DFT results

compound & space group & case & method & density of states N(E) averaged over approximately E$_F$ ± 0.4 eV [states/eV per atom] \\
\hline
HfZn3Ga3 & R-3m & Ni substituting for Zn, 16.7% Ni & HSE06 & 0.362 \\